DFT results

Within r2SCAN, TiVB3 (space group No. 63) is found to have a net magnetization of 0.00 μB per atom.

Within r2SCAN, Ba2SrWO6 (space group No. 14) is found to have a net magnetization of 0.00 μB per atom.

ordered In0.5Ga0.5Te (space group No. 186) was studied in r2SCAN, where its net magnetization equals 0.00 μB per atom.

Zr4Sb2H (space group No. 107) was studied in r2SCAN, where its net magnetization equals 0.00 μB per atom.

Within r2SCAN, K3TaS4 (space group I-43m) is found to have a net magnetization of 0.00 μB per atom.

Within r2SCAN, LiCaAg2P2 (space group No. 164) is found to have a net magnetization of 0.00 μB per atom.

Within r2SCAN, Ti2HgN (space group P63/mmc) is found to have a net magnetization of 0.00 μB per atom.

Within r2SCAN, CsSrF3 (space group No. 167) is found to have a net magnetization of 0.00 μB per atom.

Within r2SCAN, beta-MgH2 (space group No. 205) is found to have a net magnetization of 0.00 μB per atom.

NiV2O6 (space group No. 14) was studied in r2SCAN, where its net magnetization equals 0.00 μB per atom.

KBaCo2O4 (space group No. 4) was studied in r2SCAN+U, where its net magnetization equals 0.12 μB per atom.

Within r2SCAN, Ca3In (space group No. 225) is found to have a net magnetization of 0.00 μB per atom.